First-principles data

- Ruddlesden–Popper Sr3Ti2O7, Li_{Sr} center, on the 4e position, fractional coordinates 0, 0, 0.18: r2SCAN with HSE06 band edges (remark: further charges may be stable) transition level (−/2+) above Ev 0.93 eV, transition level (−/2+) below Ec 2.51 eV
- M-Nb2O5 [I4/mmm], O vacancy, site 16l at 0.07 0.21 0: DD-RSH-CAM (remark: further charges may be stable; By its imaginary polar vibration the perfect crystal would distort at 0 K, and these numbers are for the undistorted form) double donor level (+/2+) above Ev 3.77 eV, double donor level (+/2+) below Ec 0.00 eV, donor level (0/+) above Ev 3.77 eV, donor level (0/+) below Ec 0.00 eV